wurtzite-derived Zn2PN3 (-1% (001) biaxial strain) was studied in PET-OMAD-S (machine-learned potential), where its energy relative to the unstrained cell equals 2.527 meV/atom and its mean in-plane stress, positive in tension equals -3.971 GPa.
Co3Cu3Sn2 (Pmmm) (+2% [010] uniaxial strain, lateral dimensions fixed) was studied in MACE-MPA-0 (machine-learned potential), where its energy relative to the unstrained cell equals 2.749 meV/atom and its uniaxial stress, positive in tension equals 3.171 GPa.
Within vdW-DF, LaAuSn (P63mc) (-2% (0001) biaxial strain) is found to have an energy relative to the unstrained cell of 9.290 meV/atom and a mean in-plane stress, positive in tension of -2.485 GPa.
LiScPdGe (P-43m) (-1% (111) biaxial strain) was studied in DFT-r2SCAN, where its energy relative to the unstrained cell equals 1.534 meV/atom and its mean in-plane stress, positive in tension equals -1.446 GPa.
Within DFT-PBEsol, ordered AlP0.5Sb0.5 (P3m1) (+3% axial strain in the [11-20] direction) is found to have an energy relative to the unstrained cell of 6.050 meV/atom and a uniaxial stress, positive in tension of 2.577 GPa.
Within PET-MAD-S 1.6 (machine-learned potential), W2AlC (P63/mmc) (-0.75% biaxial strain in the (10-10) plane) is found to have an energy relative to the unstrained cell of 1.947 meV/atom and a mean in-plane stress, positive in tension of -3.149 GPa.
Within MACE-MPA-0 (machine-learned potential), ordered MgNi2As0.5P1.5 (Amm2) (under +5.4% shear between [100] and [001]) is found to have an energy relative to the unstrained cell of 0.725 meV/atom and a shear stress of 0.441 GPa.
ZrTe5 (Cmcm) (under +2.25% shear between [001] and [010]) was studied in rev-vdW-DF2, where its energy relative to the unstrained cell equals 0.085 meV/atom and its shear stress equals 0.034 GPa.